Simulation summary

Calculations on I4/mmm Sr2TiO4(001) on top of P4mm BaTiO3(100) with r2SCAN+rVV10 with HSE06 band edges yield a valence offset (film less substrate) of -0.325 eV and a conduction offset (film less substrate) of -0.0747 eV.
Calculations on Fe1 Ni2 Ta1 (No. 38) with r²SCAN yield a net moment of 0.37 μB/atom.
With HSE06, we obtain for Ruddlesden-Popper Sr3Fe2O6 a largest atomic moment of 3.77 μB, a magnetisation of 0.00 T and a lead of parallel spins over the best other order of -185 meV per magnetic atom.
Calculations on Bi1 Fe1 O1 Te2 (No. 1) with r²SCAN yield a bulk modulus of 29 GPa.
Calculations on KTlF2 (P21/m) with r²SCAN yield a volume of 20.2 Å³/atom.
With r2SCAN+rVV10, we obtain for Au3 Bi2 In2 (No. 12) a colour CIELAB (L*) of 88, a colour CIELAB (a*) of 0.00, a colour CIELAB (b*) of 3 and a colour CIELAB (C*) of 3.
With r²SCAN, we obtain for WNiSi (Pnma) a field gradient Vzz (Si) of 1.30 ×10²¹ V/m² and a field gradient's asymmetry (Si) of 0.26.
With r²SCAN, we obtain for CuRh2O4 (I41/amd) a rms displacement at 298 K (Cu, c) of 0.133 Å, a rms displacement at 298 K (Cu, perpendicular to c) of 0.080 Å, a rms displacement at 298 K (Rh, c) of 0.076 Å, a rms displacement at 298 K (Rh, perpendicular to c) of 0.058 Å, a rms displacement at 298 K (O, c) of 0.090 Å and a rms displacement at 298 K (O, perpendicular to c) of 0.072 Å.
With r2SCAN+rVV10 with HSE06 band edges, we obtain for a native Ge interstitial in Ge1 Hg2 O4 (No. 70) (remark: further charges may be stable) a transition level above valence band (+4/+2) of 1.18 eV, a transition level below conduction band (+4/+2) of 1.11 eV, a transition level above valence band (+2/+1) of 2.11 eV, a transition level below conduction band (+2/+1) of 0.18 eV and a transition level below conduction band (+1/0) of 0.04 eV.
With rVV10, we obtain for Re2SSeTe2 (P3m1) (remark: doubtful) a spin polarisation near the Fermi level of 2.90 %.
Calculations on Np1 Rb4 S8 Tb3 (No. 166) with r2SCAN+rVV10 yield a nearest neighbours (Tb–S) of 2.77 Å, a nearest neighbours (Np–S) of 2.82 Å and a nearest neighbours (Rb–S) of 3.28 Å.
With HSE06, we obtain for N4 Np2 Sr1 (No. 141) a calculated band gap of 2.38 eV.
Calculations on C2 Mn1 N2 S2 (No. 12) with r2SCAN+rVV10 yield an energy of formation of -0.09 eV/atom.
Calculations on a-Si25.2Sc9.8O65 with r²SCAN (remark: a learned potential made the glass) yield a formation energy of -3.090 eV/atom.
With r2SCAN+U+rVV10, we obtain for CdCl2-type NiO2 a gap slope with pressure of -87.6 meV/GPa, a calculated gap slope with log volume of 2.98 eV, a calculated least direct gap slope with log volume of 2.14 eV and a hydrostatic bulk modulus of 34.0 GPa.
Calculations on a (20-1)-oriented surface of Se6 Sn5 (No. 12) with r²SCAN yield a surface energy of 0.19 J/m2.
Calculations on Ge7 Si1 (No. 146) with r²SCAN yield a volume of 20.7 Å³/atom.
Calculations on S2 Sb2 Se1 (No. 166) with PET-MAD-S 1.6+D3(BJ) (machine-learned potential) yield a volume of 25.0 Å³/atom.
With r²SCAN, we obtain for Cs1 Ga1 Se3 (No. 9) (under +3% shear between [100] and [010]) a hole mass (harmonic mean over directions) of 1.520 m_e, an energy relative to the unstrained cell of 0.798 meV/atom and a shear stress of 0.249 GPa.
With r²SCAN, we obtain for Mo1 Si1 Zr1 (No. 62) a unscreened plasma energy of free electrons of 3.03 eV, a least unscreened plasma energy over polarisations of 2.66 eV, a lowest plasmon of 19.77 eV, a sunlight absorbed by an opaque piece of 44 %, a daylight through a 10 nm film of 19 % and a width of hyperbolic range of 0.00 eV.
With MS0, we obtain for D022 NbPd3 (I4/mmm) a density of states within about 0.2 eV of the Fermi level of 0.427 states/eV per atom and a mean Fermi velocity of 4.760 10⁵ m/s.
Calculations on interstitial Ag in amorphous MgAl2O4 (mean over sites) with r²SCAN (remark: the same calculation in HSE06 failed its lab check; a learned potential made the glass) yield a transition level above valence band (+2/+1) of -0.29 eV, a transition level above valence band (+1/0) of 3.30 eV, a transition level above valence band (0/-1) of 3.12 eV and a transition level above valence band (+1/-1) of 3.21 eV.
With rev-vdW-DF2, we obtain for Cl6 Pd1 Tl2 (No. 225) (remark: doubtful) a hole mass (harmonic mean over directions) of 1.829 m_e.
With LDA, we obtain for a La substitutional on Ta (site 1 of 2) in 1T'-TaTe2 (No. 12) (site fraction 1/9) (remark: doubtful: it includes the strain energy of another functional's geometry) a substitution energy of -0.17 eV.